compound	space group	functional	calculated direct band gap [eV]
orthorhombic scandium oxybromide	Pmmn, No. 59	r2SCAN+rVV10	3.84